DFT results

KCs2TeH (P4/mmm) / PBE+D3(BJ) / volume of the unit cell (5 atoms): 188.8 Å³
Mg2Ba2As2O (I4/mmm) / MACE-MPA-0 (machine-learned potential) / unit cell volume: 334.5 Å³ / number of atoms in the cell: 14 / volume per atom: 23.90 Å³
ordered Hg0.4Zn0.6Se0.2Te0.8 (R3m) / PET-MAD-S 1.6 (machine-learned potential) / volume of the unit cell (hexagonal axes): 901.1 Å³ / number of atoms in the cell: 30 / volume per atom: 30.04 Å³
GaIn2NSb2 (P3m1) / r²SCAN / cell volume (6 atoms): 156.1 Å³
Ni27ScSi26 (Pm-3m) / r²SCAN / unit cell volume (Z = 1): 599.9 Å³
Ni3Ti5 (Im-3m) / r²SCAN+rVV10 / unit cell volume (16 atoms): 222.0 Å³ / volume per atom: 13.87 Å³
GaAl3Se2S2 (Cm) / PET-MAD-S 1.6+D3(BJ) (machine-learned potential) / unit cell volume: 387.7 Å³ / number of formula units Z: 2
L12 NiFe3 / r²SCAN / unit-cell volume (4 atoms): 46.64 Å³
CaN2 (I4/mmm) / r²SCAN+rVV10 / volume of the unit cell (6 atoms): 76.32 Å³
AgPdCaLiSb2 (R3m) / r²SCAN+rVV10 / cell volume (hexagonal axes, 18 atoms): 409.7 Å³
MnScF5 (C2/c) / r²SCAN+U / cell volume: 397.0 Å³ / number of formula units Z: 4 / volume per atom: 14.18 Å³
Ag5Sc (Amm2) / PBEsol / cell volume (12 atoms): 207.0 Å³
ordered Mg0.25Hg0.75S0.5Se0.5 (R3m) / r²SCAN / unit cell volume (hexagonal axes, 24 atoms): 647.1 Å³ / volume per atom: 26.96 Å³
LiZn (P4/mmm) / r²SCAN / unit-cell volume: 28.51 Å³ / number of formula units Z: 1
Nb6SrO16 (Amm2) / HSE06 / unit cell volume: 587.9 Å³ / number of atoms in the cell: 46
ZnAuPd (Cm) / r²SCAN / cell volume V (12 atoms): 183.5 Å³ / volume per atom: 15.29 Å³
CoTi (P-6m2) / MACE-MPA-0 (machine-learned potential) / conventional cell volume: 27.11 Å³ / number of formula units Z: 1 / volume per atom: 13.55 Å³
SnZrBa2O6 (P4/mmm) / LDA / cell volume V: 139.7 Å³ / number of formula units Z: 1
Al2CuNiRu2Ti2 (P-4m2) / MS-PBEl / volume of the conventional unit cell (Z = 1): 108.4 Å³ / volume per atom: 13.56 Å³
normal spinel Al2MgO4 / LDA / unit cell volume (56 atoms): 519.5 Å³
Sc2PBi (P63/mmc) / HISS / unit cell volume (Z = 2): 180.2 Å³
V5ReN3 (Cm) / r²SCAN / volume of the conventional unit cell (Z = 2): 190.1 Å³
Sn5TeS4 (Cmc21) / r²SCAN / unit cell volume: 1102 Å³ / number of formula units Z: 4 / volume per atom: 27.54 Å³
Na5InC12(BH4)2 (P21/m) / r²SCAN+rVV10 / unit-cell volume: 641.2 Å³ / number of atoms in the cell: 56
In2La4O (I4/mmm) / r²SCAN / unit cell volume: 424.0 Å³ / number of formula units Z: 2
SrAg3Ga2 (P6/mmm) / PET-OMat-S (machine-learned potential) / unit cell volume (Z = 1): 128.3 Å³
NbHfPb2O6 (Fm-3m) / SevenNet-0 (machine-learned potential) / volume of the conventional unit cell (40 atoms): 565.1 Å³ / volume per atom: 14.13 Å³
HfRb2Cl2I4 (C2/m) / HSE06 / unit cell volume: 731.3 Å³ / number of atoms in the cell: 18 / volume per atom: 40.63 Å³
PtTiGeSi (Pmn21) / r²SCAN / cell volume (Z = 2): 126.2 Å³
Ga3FeO6 (R3m) / r²SCAN+rVV10 / volume of the conventional unit cell (hexagonal axes, 30 atoms): 321.0 Å³
CuBiSeCl2 (Cmcm) / rev-vdW-DF2 / volume of the conventional unit cell: 461.0 Å³ / number of formula units Z: 4
BeAgCl4 (I-4) / r²SCAN+rVV10 / unit cell volume: 277.0 Å³ / number of formula units Z: 2 / volume per atom: 23.08 Å³